Calculations on Ag2BeSnS4 (I-4) with DFT (r2SCAN) yield a unit cell volume of 339.4 Å³, a number of formula units Z of 2 and a volume per atom of 21.21 Å³.

With hybrid DFT (HSE06), we obtain for Pd2AgGa (P4/mmm, tetragonal) a unit-cell volume of 61.39 Å³ and a number of atoms in the cell of 4.

With GFN1-xTB (tight binding), we obtain for Ga5Al2SbAs6 (R3m, rhombohedral) a unit cell volume (hexagonal axes) of 1008 Å³, a number of atoms in the cell of 42 and a volume per atom of 23.99 Å³.

With DFT (r2SCAN), we obtain for MoPt2 (Immm, orthorhombic) a unit cell volume of 90.89 Å³, a number of formula units Z of 2 and a volume per atom of 15.15 Å³.

Calculations on CaZrN2 (R-3m, rhombohedral) with PET-OMat-S (machine-learned potential) yield a volume of the unit cell (hexagonal axes) of 161.1 Å³, a number of formula units Z of 3 and a volume per atom of 13.43 Å³.

Calculations on TaWIrNi5 (Amm2, orthorhombic) with DFT (PBEsol) yield a unit cell volume of 196.0 Å³ and a number of formula units Z of 2.

Calculations on Zn7S4Se3 (R3m, rhombohedral) with Stillinger-Weber (force field) yield a volume of the unit cell (hexagonal axes, Z = 3) of 887.7 Å³.

With DFT (r2SCAN), we obtain for SrInO2(NO2) (Pmmn, orthorhombic) a unit cell volume of 182.1 Å³, a number of atoms in the cell of 14 and a volume per atom of 13.01 Å³.

Calculations on Ga4B39N32 (P-3m1, trigonal) with DFT (r2SCAN) yield a cell volume (Z = 1) of 772.5 Å³.

With DFT (r2SCAN), we obtain for La16TcO16Se3S8 (Cm, monoclinic) a cell volume of 1844 Å³ and a number of atoms in the cell of 88.

Calculations on Fe2Co (P-3m1) with hybrid DFT (HSE06) yield a unit cell volume of 70.97 Å³ and a number of atoms in the cell of 6.

With rMS-RPBEl, we obtain for V2W (I4/mmm, tetragonal) a conventional cell volume of 84.56 Å³ and a number of formula units Z of 2.